{"compound": "TeO₃ (tellurium(VI) oxide)", "space_group": "P6₃22", "method": "r2SCAN", "B/G": 1.36, "speed of sound (longitudinal) [km/s]": 6.92, "transverse elastic wave velocity vt [km/s]": 4.21, "mean sound velocity vm [km/s]": 4.65, "Debye temperature θD [K]": 624, "κL,min [W/m·K]": 1.7}